Calculated properties

Ba4Au2AsP (P2/m) was studied in HISS (remark: doubtful), where its hole effective mass (harmonic mean over directions) equals 1.135 m_0.
Cu2CoF6 (Cc) was studied in r2SCAN+U, where its second-order elastic constant C11 equals 107 GPa, its second-order elastic constant C12 equals 57.9 GPa, its second-order elastic constant C13 equals 55.8 GPa, its second-order elastic constant C22 equals 115 GPa, its second-order elastic constant C23 equals 50.7 GPa and its second-order elastic constant C33 equals 67.0 GPa.
Within r2SCAN+rVV10, Ca3Cu2 (Cmc21) is found to have a rigidity modulus of 14.4 GPa, a modulus of elasticity of 37.3 GPa, a Poisson ratio of 0.29, a ρ_calc of 3.01 g/cc, a bulk modulus (K) of 29.6 GPa and an elastic anisotropy index Aᵁ of 0.35.
A V_La⁰ center in LaRuRhAs2 (I-4m2) (25-atom supercell, referenced to the pure elements) was studied in PET-OMAD-S (machine-learned potential) (remark: doubtful: it relaxed to a cell whose proportions differ from the given one's by over 8%), where its formation enthalpy equals 3.25 eV.
Ba2CdS3 (Pnma) (at T = 300 K) was studied in r2SCAN+rVV10, where its median mean free path (MFP) of heat-conducting phonons equals 30 nm, its thermal-conductivity-weighted median phonon group velocity equals 2.1 km/s and its median relaxation time τ of the heat carriers equals 14 ps.
Within DD-RSH-CAM, S vacancy in Rb6InP3S14 (C2/c) (site 8f at 0.04 0.48 0.13) (remark: further charges may be stable; From another starting structure this defect rearranged the whole cell, so a lower form exists, its energies are upper limits, and its levels may be wrong) is found to have a transition level ε(0/-2) measured from the VBM of 3.40 eV and a transition level ε(0/-2) measured down from the CBM of 0.80 eV.
K2PbMnI6 (R-3) was studied in r2SCAN+U+rVV10 shifted to the HSE06 gap, where its optical absorption edge at 1 μm⁻¹ (direct transitions only) equals 3.33 eV, its calculated absorption onset relative to the band gap equals 0.17 eV, its optical absorption edge at 10 μm⁻¹ (direct transitions only) equals 3.49 eV, its absorption coefficient at 589 nm from direct transitions equals 0.00 per μm and its theoretical maximum power conversion efficiency of a 0.5 μm thick solar cell from direct absorption equals 2.1 %.
Within DFT-r2SCAN, Zr5NbN6 (C2/m) is found to have a formation energy per atom of -1.81 eV/atom.